We ran r2SCAN on Ca1 O6 Pt1 Sr2 (space group P21/c) and found that its percent change of axes for 1 percent of volume (a) is 0.30, its percent change of axes for 1 percent of volume (b) is 0.38 and its percent change of axes for 1 percent of volume (c) is 0.30. When Au2 Pr1 Si2 (space group I4/mmm) is calculated with r2SCAN, the percent change of axes for 1 percent of volume (a) is 0.39 and the percent change of axes for 1 percent of volume (c) is 0.21. We ran r²SCAN+rVV10 on Ag2 Al2 S1 Te3 (space group C2) and found that its percent change of axes for 1 percent of volume (a) is 0.33, its percent change of axes for 1 percent of volume (b) is 0.22 and its percent change of axes for 1 percent of volume (c) is 0.39. When Sb2O5 (space group C2/c) is calculated with r2SCAN, the percent change of axes for 1 percent of volume (a) is 0.29, the percent change of axes for 1 percent of volume (b) is 0.40 and the percent change of axes for 1 percent of volume (c) is 0.26. We ran r2SCAN on B6 Nb5 (space group Cmmm) and found that its percent change of axes for 1 percent of volume (a) is 0.32, its percent change of axes for 1 percent of volume (b) is 0.33 and its percent change of axes for 1 percent of volume (c) is 0.36. We ran r2SCAN on La7 Pd3 (space group P63mc) and found that its percent change of axes for 1 percent of volume (a) is 0.30 and its percent change of axes for 1 percent of volume (c) is 0.40. We ran r2SCAN on CaFe4Al8 (space group I4/mmm) and found that its percent change of axes for 1 percent of volume (a) is 0.34 and its percent change of axes for 1 percent of volume (c) is 0.32.